First-principles data

## CaCuF₆ (#166)
r²SCAN results
field gradient Vzz (Ca): -1.36 ×10²¹ V/m²
field gradient's asymmetry (Ca): 0.00
quadrupole coupling size (Ca): 1.35 MHz
highest NQR line (Ca): 0.288 MHz
field gradient Vzz (Cu): 0.25 ×10²¹ V/m²
field gradient's asymmetry (Cu): 0.00

## CaFeZrNbO₇ (#15)
r2SCAN+U results
field gradient Vzz (Ca): -1.14 ×10²¹ V/m²
field gradient's asymmetry (Ca): 0.43
quadrupole coupling size (Ca): 1.13 MHz
highest NQR line (Ca): 0.237 MHz
field gradient Vzz (Zr): 6.61 ×10²¹ V/m²
field gradient's asymmetry (Zr): 0.15

## C₁₄H₉CuN₆S (#2)
r2SCAN+rVV10 results
field gradient Vzz (Cu): -7.52 ×10²¹ V/m²
field gradient's asymmetry (Cu): 0.57
quadrupole coupling size (Cu): 40.0 MHz
highest NQR line (Cu): 21.1 MHz
field gradient Vzz (S): 20.9 ×10²¹ V/m²
field gradient's asymmetry (S): 0.23

## Ba2NiGa7 (P-4m2)
r²SCAN results
field gradient Vzz (Ba): -2.35 ×10²¹ V/m²
field gradient's asymmetry (Ba): 0.83
quadrupole coupling size (Ba): 13.4 MHz
highest NQR line (Ba): 7.44 MHz